Simulation summary

Q: What does DFT-r2SCAN give for ZrNiAl2 in R-3m, rhombohedral?
A: The ρ × λ (worst axis) is 20.6 ×10⁻¹⁶ Ω m² and the spin polarization P of the electric current is 25 %.

Task: estimate the DFT-r2SCAN result for BaSrMg in Pnma.
Answer: ρ × λ (worst axis) 44.6 ×10⁻¹⁶ Ω m² and spin polarization P of the electric current -4 %

Q: What does DFT-r2SCAN give for Sc2Pd6Ga in R-3m, rhombohedral?
A: The ρ × λ (worst axis) is 26.7 ×10⁻¹⁶ Ω m².

Q: What does DFT-r2SCAN give for AgSn2 in I4/mmm, tetragonal?
A: The ρ × λ (worst axis) is 14.4 ×10⁻¹⁶ Ω m².